{"formula": "BiCuS2", "sg": "R-3m", "xc": "DFT (PBEsol)", "conventional cell volume (hexagonal axes, Z = 3) [Å³]": 228.7}
{"formula": "LiSiBO4", "sg": "C2221", "xc": "DFT (r2SCAN)", "conventional cell volume (Z = 4) [Å³]": 262.1}
{"formula": "NaGaOSe", "sg": "R3m", "xc": "DFT (r2SCAN)", "conventional cell volume (hexagonal axes) [Å³]": 815.8, "number of formula units Z": 9}
{"formula": "CaAuP", "sg": "P63/mmc", "xc": "HISS", "conventional cell volume (Z = 2) [Å³]": 124.7, "volume per atom [Å³]": 20.78}
{"formula": "monoclinic KO3Cl", "sg": "P21/m", "xc": "SevenNet-0 (machine-learned potential)", "conventional cell volume (Z = 2) [Å³]": 185.5}
{"formula": "Ti2ScKO6", "sg": "I-42m", "xc": "SevenNet-0 (machine-learned potential)", "conventional cell volume [Å³]": 225.1, "number of atoms in the cell": 20}
{"formula": "Rh24SiB23", "sg": "P-3m1", "xc": "DFT (r2SCAN)", "conventional cell volume [Å³]": 492.5, "number of atoms in the cell": 48}
{"formula": "CrV3O6", "sg": "C2", "xc": "PBE+U", "conventional cell volume (Z = 4) [Å³]": 424.8}
{"formula": "L12 FePd3", "sg": "Pm-3m", "xc": "WC", "conventional cell volume (Z = 1) [Å³]": 56.64}
{"formula": "LiCd2GaTe4", "sg": "I-42m", "xc": "PET-MAD-S 1.6 (machine-learned potential)", "conventional cell volume [Å³]": 519.9, "number of formula units Z": 2, "volume per atom [Å³]": 32.49}
{"formula": "HfZrCo2Au2Zn2", "sg": "P-4m2", "xc": "DFT (PBEsol)", "conventional cell volume [Å³]": 123.3, "number of atoms in the cell": 8}
{"formula": "NbSiC2", "sg": "R3m", "xc": "DFT-LDA", "conventional cell volume (hexagonal axes) [Å³]": 143.0, "number of formula units Z": 3}